Computed values

Formula & Space group & Theory & Formation energy [eV/atom] \\
\hline
Ti2RuCu & P4mm & PET-OMAD-S (machine-learned potential) & -0.22 \\
Yb2CdPb & Fm-3m & r2SCAN & -0.58 \\